Simulation summary

DFT-r2SCAN predicts that tetragonal Au3Ba2Ga4In (P-4m2) has a hyperbolic window width of 0.00 eV and an average interband ε₂ between 800 and 2500 nm of 30.

DFT-r2SCAN gives monoclinic Ag2Au5Sr4 (P2/m) a hyperbolic window width of 0.00 eV and an average interband ε₂ between 800 and 2500 nm of 21.